Simulation summary

compound & symmetry & theory & unit cell volume (Z = 2) [Å³] & volume per atom [Å³] \\
\hline
Be$_{3}$ZnSTe$_{2}$Se & Cm & PBE & 330.8 & 20.68 \\